Compound & Symmetry & Theory & Remark & ΔH$_{f}$ [eV/atom] \\
\hline
Sc3In2N5 & R-3m & r²SCAN & - & -1.26 \\
CsBaSb & P4/nmm & r2SCAN+rVV10 & - & -0.97 \\
KB$_{3}$S$_{5}$ & P1 & rSCAN & doubtful: it includes the strain energy of another functional's geometry & -0.76 \\
InGa4Sn2 & C2/c & r²SCAN & - & 0.09 \\
Y$_{4}$AgZn & P4/mmm & rSCAN & doubtful: it includes the strain energy of another functional's geometry & -0.22 \\
Y2IrGe2 & C2/m & r²SCAN & - & -1.02 \\
C$_{12}$H$_{17}$NO$_{4}$ & C2/c & r2SCAN+rVV10 & - & -0.33 \\
Ca$_{8}$Pd$_{2}$Al & C2/m & r²SCAN & - & -0.30 \\
Sn$_{6}$Ge$_{2}$Te$_{3}$Se$_{5}$ & I4/mmm & r²SCAN & - & -0.25 \\
W4Te5Se3 & Cm & optB88-vdW & doubtful: it includes the strain energy of another functional's geometry & -0.15 \\
C$_{36}$H$_{28}$CuN$_{2}$O$_{2}$ & P$\bar{1}$ & r2SCAN+rVV10 & - & -0.04 \\
Sr$_{2}$CdP$_{2}$ & Cmc2$_{1}$ & r2SCAN+rVV10 & - & -1.10 \\